[DFT-PBEsol] β-molybdenum diboride, at 10 GPa: N(E) within ~0.2 eV of E_F = 0.298 states/eV per atom
[r2SCAN+rVV10 with HSE06 band edges] monolayer WSe2 on TaS2 (remark: this method failed a lab check: a barrier's change between two contacts, against spectra): n-type SBH = 1.91 eV, p-type SBH = -0.159 eV
[the study of a defect in HSE06 (with r2SCAN's lattice and size correction)] barium hexatitanate [P-1], Te on the Ti site: E_C − E_D (HSE06) = 1.30 eV, HSE06 trap depth of the deepest defect level, relative to the nearest band edge = 1.30 eV
[DFT-r2SCAN] CaMg3O4 [Cmmm]: u_rms(Ca) along a at 298 K = 0.060 Å, r.m.s. amplitude of vibration of calcium parallel to the b axis at 298 K = 0.060 Å, rms thermal displacement of Ca atoms parallel to c at 298 K = 0.059 Å, u_rms(Mg) along a at 298 K = 0.070 Å, r.m.s. amplitude of vibration of magnesium parallel to the b axis at 298 K = 0.070 Å, rms thermal displacement of Mg atoms parallel to c at 298 K = 0.071 Å
[DFT-r2SCAN] Ag6F5 [C2/m]: maximum ρλ over the transport axes = 76.2 ×10⁻¹⁶ Ω m²
[DFT-PBEsol] Sc2CuGe2(010) slab [C2/m], 8.1 Å film: E_vac − E_F = 4.0 eV
[DFT (LDA)] KNaTeBr6 [P312]: lowest zone-center optical phonon frequency (negative if imaginary) = -29.76 cm-1
[DFT-r2SCAN] Ba4Ag6F19 [I23]: mean atoms-in-molecules (AIM) basin volume for Ag = 15.3 Å3, mean atoms-in-molecules (AIM) basin volume for Ba = 23.4 Å3, mean atoms-in-molecules (AIM) basin volume for F = 14.2 Å3
[DFT-r2SCAN] antiperovskite Sc3InN(110) slab: E_vac − E_F = 2.8 eV
[r2SCAN+rVV10] ZrRuP2 [Immm]: theoretical density = 6.77 g/cm3, energy relative to competing phases = 184 meV/atom, atomisation energy per atom = 5.88 eV atom⁻¹, DOS at E_F = 0.28 per eV per atom
[DFT-r2SCAN] Ni9S8 [Fm-3m]: real part of the dielectric function at 633 nm = -0.77, imaginary permittivity ε″ at 633 nm = 17
[DFT-r2SCAN] CaNiCu [Cm]: spectral width of the hyperbolic regime = 0.00 eV, mean imaginary dielectric constant ε₂ due to interband transitions at wavelengths of 800 to 2500 nm = 26